Simulation summary

Electrons in PdSnSe<sub>4</sub> [C2/m] was studied in r²SCAN + spin-orbit coupling (remark: The undoped crystal's own electrons and holes change the coefficient by 10 μV/K or more up to 10¹⁹ per cm³ at 300 K, up to 10²⁰ at 600 K and up to 10²⁰ at 900 K, and the second set's often at heavier doping and lower temperature too. Those values hang on the gap, and on giving electrons and holes the same relaxation time. r2SCAN usually makes a gap too narrow. HSE06 gives these bands a gap of 0.32 eV), where its Seebeck coefficient at 600 K (doping 1e+18 per cm³) equals -24 μV/K, its Seebeck coefficient at 600 K (doping 1e+19 per cm³) equals -73 μV/K, its Seebeck coefficient at 600 K (doping 1e+20 per cm³) equals -245 μV/K and its Seebeck coefficient at 600 K (doping 1e+21 per cm³) equals -132 μV/K.
Electrons in LiCaN [Pnma] was studied in r²SCAN + spin-orbit coupling, where its Seebeck coefficient at 600 K (doping 1e+18 per cm³) equals -440 μV/K, its Seebeck coefficient at 600 K (doping 1e+19 per cm³) equals -247 μV/K and its Seebeck coefficient at 600 K (doping 1e+20 per cm³) equals -90 μV/K.
Electrons in β-lead dioxide [P4<sub>2</sub>/mnm] was studied in HSE06 + spin-orbit coupling, where its Seebeck coefficient at 600 K (doping 1e+18 per cm³) equals -38 μV/K, its Seebeck coefficient at 600 K (doping 1e+19 per cm³) equals -62 μV/K and its Seebeck coefficient at 600 K (doping 1e+20 per cm³) equals -43 μV/K.
Electrons in PtSeS [P3m1] was studied in HSE06 + spin-orbit coupling, where its Seebeck coefficient at 600 K (doping 1e+18 per cm³) equals -598 μV/K, its Seebeck coefficient at 600 K (doping 1e+19 per cm³) equals -465 μV/K, its Seebeck coefficient at 600 K (doping 1e+20 per cm³) equals -279 μV/K and its Seebeck coefficient at 600 K (doping 1e+21 per cm³) equals -136 μV/K.
Electrons in PtHg4 [Im-3m] was studied in HSE06 + spin-orbit coupling, where its Seebeck coefficient at 600 K (doping 1e+18 per cm³) equals 33 μV/K, its Seebeck coefficient at 600 K (doping 1e+19 per cm³) equals 33 μV/K, its Seebeck coefficient at 600 K (doping 1e+20 per cm³) equals 33 μV/K and its Seebeck coefficient at 600 K (doping 1e+21 per cm³) equals 7 μV/K.
Within r²SCAN + spin-orbit coupling, holes in Ba<sub>4</sub>RhSbO<sub>8</sub> [Cmmm] (remark: The undoped crystal's own electrons and holes change the coefficient by 10 μV/K or more up to 10¹⁹ per cm³ at 600 K and up to 10²⁰ at 900 K, and the second set's often at heavier doping and lower temperature too. Those values, of which some even have their sign reversed, hang on the gap, and on giving electrons and holes the same relaxation time. r2SCAN usually makes a gap too narrow. HSE06 gives these bands a gap of 1.84 eV) is found to have a Seebeck coefficient at 600 K (doping 1e+18 per cm³) of -332 μV/K, a Seebeck coefficient at 600 K (doping 1e+19 per cm³) of 173 μV/K, a Seebeck coefficient at 600 K (doping 1e+20 per cm³) of 344 μV/K and a Seebeck coefficient at 600 K (doping 1e+21 per cm³) of 165 μV/K.
Holes in Cu<sub>2</sub>MgSnTe<sub>4</sub> [I-4] was studied in HSE06 + spin-orbit coupling, where its Seebeck coefficient at 600 K (doping 1e+18 per cm³) equals 483 μV/K, its Seebeck coefficient at 600 K (doping 1e+19 per cm³) equals 346 μV/K, its Seebeck coefficient at 600 K (doping 1e+20 per cm³) equals 170 μV/K and its Seebeck coefficient at 600 K (doping 1e+21 per cm³) equals 60 μV/K.
Electrons in Sr3Ca3As4P2 [P-62m] was studied in HSE06 + spin-orbit coupling, where its Seebeck coefficient at 600 K (doping 1e+18 per cm³) equals -525 μV/K, its Seebeck coefficient at 600 K (doping 1e+19 per cm³) equals -333 μV/K, its Seebeck coefficient at 600 K (doping 1e+20 per cm³) equals -162 μV/K and its Seebeck coefficient at 600 K (doping 1e+21 per cm³) equals -69 μV/K.